First-principles data

Compound & Space group & Theory & Result \\
\hline
AlZn$_2$Ni$_6$ & P$\bar{6}$2m & r²SCAN & energy above the convex hull 119 meV atom⁻¹; cohesion energy 4.01 eV per atom; density of states at the Fermi level 0.57 per eV per atom; γ$_{bare}$ 12.06 mJ/(mol K²); ρ 8.35 g/cc \\
Ni$_5$Co$_2$Fe & Pbam & r²SCAN & energy above the convex hull 50 meV atom⁻¹; cohesion energy 4.70 eV per atom; density of states at the Fermi level 0.86 per eV per atom; γ$_{bare}$ 16.24 mJ/(mol K²); ρ 9.01 g/cc \\
Pa$_3$AcO$_8$ & R$\bar{3}$m & r²SCAN & energy above the convex hull 4 meV atom⁻¹; cohesion energy 7.67 eV per atom; density of states at the Fermi level 0.27 per eV per atom; γ$_{bare}$ 7.8 mJ/(mol K²); ρ 10.13 g/cc; formation energy E$_f$ calculated with spin–orbit coupling (SOC) -3.902 eV per atom \\
In$_2$Ti$_4$ON & P$\bar{3}$m1 & r²SCAN & energy above the convex hull 58 meV atom⁻¹; cohesion energy 5.21 eV per atom; density of states at the Fermi level 0.62 per eV per atom; γ$_{bare}$ 11.76 mJ/(mol K²); ρ 6.56 g/cc \\